Computed values

1. Co5Ni3Ag2 (space group P3m1), Rh atom occupying a Co lattice site (site 5 of 5), dopant: Rh, 20%: r2SCAN meta-GGA lattice constant a 2.605 Å, lattice constant c 21.27 Å, mean distance from the doped site to its 12 nearest neighbours 2.587 Å, change in volume per atom 3.411 %
2. TiAuIn2 (space group P4/mmm), -2.4% uniaxial strain parallel to [001]: r2SCAN meta-GGA lattice constant a 4.363 Å, lattice constant c 3.995 Å, density 10.36 g/cm³, mean distance to the nearest neighbour 2.958 Å, shortest distance from Ti to its first shell of neighbours 2.958 Å, longest distance from Ti to its first shell of neighbours 3.085 Å
3. Sc2HfNbGe2 (space group P-4m2): r2SCAN meta-GGA lattice constant a 3.992 Å, lattice constant c 7.436 Å, density 7.100 g/cm³, mean distance to the nearest neighbour 2.833 Å, mean distance from Hf to its 8 nearest neighbours 2.829 Å
4. Sc2MnTiO6 (space group R3): r2SCAN meta-GGA lattice constant a 5.261 Å, lattice constant c 14.14 Å, density 4.242 g/cm³, mean distance to the nearest neighbour 1.999 Å
5. Sn5Si7 (space group Pmm2): r2SCAN meta-GGA lattice constant a 4.160 Å, lattice constant b 4.163 Å, lattice constant c 17.86 Å
6. ordered Ge0.5Sn0.5S0.5Se0.5 (space group Cm): GGA-PBEsol lattice constant a 13.79 Å, lattice constant b 3.962 Å, lattice constant c 8.347 Å, density 5.483 g/cm³, mean distance to the nearest neighbour 2.554 Å, β of the conventional cell 126.6 °
7. Si2C3 (space group Imma): r2SCAN+D3(BJ) lattice constant a 2.495 Å, lattice constant b 20.10 Å, lattice constant c 4.367 Å, density 2.796 g/cm³, mean distance to the nearest neighbour 1.662 Å, shortest distance from C to its first shell of neighbours 1.447 Å
8. La2Zr2O7 (space group C2/m), (001) in-plane biaxial strain of -1.5%: HSE06 hybrid DFT lattice constant a 7.020 Å, lattice constant b 9.932 Å, lattice constant c 5.760 Å, density 4.812 g/cm³, mean distance to the nearest neighbour 2.049 Å, shortest distance from O to its first shell of neighbours 1.974 Å; vs experiment: unstrained La2Zr2O7 (pyrochlore, Fd-3m): density 6 g/cm³ (theoretical density from XRD lattice parameter, X-ray diffraction)
9. L12 Pt3Sn (space group Pm-3m), Cr atom occupying a Sn lattice site, 1 in every 8 substituted: r2SCAN meta-GGA lattice constant a 4.011 Å, mean distance from the doped site to its 12 nearest neighbours 2.798 Å, change in volume per atom -1.062 %
10. VMn2Si (space group P4/mmm): GGA-PBEsol lattice constant a 3.917 Å, lattice constant c 2.870 Å, density 7.124 g/cm³, mean distance to the nearest neighbour 2.428 Å
11. Mg2CdZn2O5 (space group Imm2), Cu substituting for Zn (site 1 of 2), 1 in 10: HSE06 hybrid DFT lattice constant a 3.317 Å, lattice constant b 3.324 Å, lattice constant c 22.95 Å, mean distance from the doped site to its 4 nearest neighbours 1.978 Å, change in volume per atom -0.097 %
12. MgAg2TiS4 (space group I-4): HSE06 hybrid DFT lattice constant a 5.770 Å, lattice constant c 11.02 Å, density 3.767 g/cm³, mean distance to the nearest neighbour 2.368 Å, shortest distance between two atoms 2.268 Å
13. eta2-AlCu, (001) in-plane biaxial strain of +0.75%: r2SCAN meta-GGA lattice constant a 12.06 Å, lattice constant b 4.099 Å, lattice constant c 6.823 Å, density 5.444 g/cm³, mean distance to the nearest neighbour 2.451 Å, shortest distance from Cu to its first shell of neighbours 2.390 Å; vs experiment: unstrained AlCu (η, C2/m): density 5.31 g/cm³
14. Y2Ir3Ga (space group P63/mmc): r2SCAN meta-GGA lattice constant a 5.531 Å, lattice constant c 8.074 Å, density 12.80 g/cm³, mean distance to the nearest neighbour 2.718 Å, shortest distance between two atoms 2.593 Å
15. Sn5Ge5Si2 (space group P3m1), As atom occupying a Ge lattice site (site 1 of 5), 1 in every 15 substituted: r2SCAN meta-GGA lattice constant a 4.240 Å, lattice constant c 21.11 Å, mean distance from the doped site to its 4 nearest neighbours 2.678 Å, change in volume per atom 0.509 %
16. In5GaP2As4 (space group P4mm), at 3 GPa: r2SCAN meta-GGA lattice constant a 3.904 Å, lattice constant c 16.48 Å, density 6.649 g/cm³, mean distance to the nearest neighbour 2.677 Å, shortest distance from P to its first shell of neighbours 2.646 Å, longest distance from P to its first shell of neighbours 2.760 Å